DFT results

* BaBiO<sub>2</sub>Cl in Cmcm: LDA volume of the unit cell (20 atoms) 408.5 Å³, volume per atom 20.42 Å³
* orthorhombic PtSi in Pnma: PET-OMAD-S (machine-learned potential) volume of the unit cell (8 atoms) 118.9 Å³
* Li<sub>4</sub>Cu<sub>2</sub>NiO<sub>5</sub> in Pmmm: r²SCAN volume of the unit cell (Z = 1) 121.8 Å³
* Sc<sub>3</sub>BO<sub>6</sub> in Pnma: r²SCAN volume of the unit cell (40 atoms) 433.6 Å³
* Cs<sub>2</sub>NaCoF<sub>6</sub> in R-3m: GGA-PBEsol volume of the unit cell (hexagonal axes) 1008 Å³, number of formula units Z 6
* CdZn2S3 in Imm2: LDA volume of the unit cell 241.0 Å³, number of atoms in the cell 12, volume per atom 20.08 Å³
* Zr<sub>2</sub>Ta<sub>4</sub>InC<sub>4</sub>Sb in P3m1: r²SCAN volume of the unit cell (12 atoms) 181.7 Å³, volume per atom 15.14 Å³
* Ni<sub>10</sub>AlGaAs<sub>2</sub> in I4/mmm: GGA-PBEsol volume of the unit cell 329.6 Å³, number of formula units Z 2, volume per atom 11.77 Å³
* wurtzite ZnS: r²SCAN+D4 volume of the unit cell 77.48 Å³, number of atoms in the cell 4
* CdS in P3<sub>2</sub>21: SCAN+rVV10 volume of the unit cell 128.4 Å³, number of formula units Z 3, volume per atom 21.40 Å³
* BAlN<sub>2</sub> in P3m1: RPBE volume of the unit cell 33.97 Å³, number of atoms in the cell 4
* Mo<sub>4</sub>SiC<sub>2</sub>P in P-6m2: r²SCAN volume of the unit cell 102.1 Å³, number of atoms in the cell 8, volume per atom 12.77 Å³
* Sr<sub>2</sub>NCl in R-3m: GGA-PBE volume of the unit cell (hexagonal axes) 283.1 Å³, number of formula units Z 3
* In<sub>4</sub>PbTe<sub>3</sub> in I4/mcm: LDA volume of the unit cell 919.0 Å³, number of formula units Z 4, volume per atom 28.72 Å³
* NaPO3 in R32: r²SCAN volume of the unit cell (hexagonal axes) 603.5 Å³, number of formula units Z 9
* Sc<sub>4</sub>AsS<sub>4</sub> in I4/m: MACE-MPA-0 (machine-learned potential) volume of the unit cell 361.6 Å³, number of atoms in the cell 18, volume per atom 20.09 Å³
* ErTiGe in P4/nmm: LDA+U volume of the unit cell 121.8 Å³, number of atoms in the cell 6
* MoVC<sub>2</sub> in P-3m1: r²SCAN volume of the unit cell 39.60 Å³, number of atoms in the cell 4
* RbNaLaTaO5 in P4/nmm: r²SCANh volume of the unit cell 282.2 Å³, number of formula units Z 2
* ZrMoMnOs in I-4m2: PET-OMat-S (machine-learned potential) volume of the unit cell (8 atoms) 125.2 Å³, volume per atom 15.65 Å³
* CoNi<sub>2</sub>Si<sub>6</sub> in I4/mmm: GGA-PBE volume of the unit cell 236.2 Å³, number of atoms in the cell 18, volume per atom 13.12 Å³
* BaTeS<sub>2</sub> in P4mm: mBEEF volume of the unit cell (Z = 1) 116.5 Å³
* Al<sub>2</sub>Cu in Immm: GGA-PBE volume of the unit cell 88.68 Å³, number of formula units Z 2
* SrSbPO<sub>6</sub> in P312: optPBE-vdW volume of the unit cell (Z = 1) 118.0 Å³
* Cs2MnF5 in P4/mmm: HISS volume of the unit cell (Z = 1) 175.8 Å³
* A-type Dy<sub>2</sub>O<sub>3</sub>: PBE0 volume of the unit cell (5 atoms) 67.25 Å³
* InGaNSb in Pmn2<sub>1</sub>: r²SCAN volume of the unit cell 169.7 Å³, number of atoms in the cell 8
* AgCu<sub>3</sub>Ru<sub>2</sub>S<sub>6</sub> in C2/m: GGA-PBE volume of the unit cell (Z = 2) 474.7 Å³
* BiSb<sub>3</sub>S<sub>4</sub>O<sub>4</sub> in Amm2: r²SCAN volume of the unit cell 428.8 Å³, number of formula units Z 2
* GaPNSb in P3m1: GGA-PBEsol volume of the unit cell 69.08 Å³, number of atoms in the cell 4
* ordered BaZr<sub>0.5</sub>Ti<sub>0.5</sub>O<sub>3</sub> in Amm2: vdW-DF-C09 volume of the unit cell (20 atoms) 278.3 Å³
* SiS<sub>4</sub> in P-4c2: r²SCAN volume of the unit cell (Z = 2) 390.5 Å³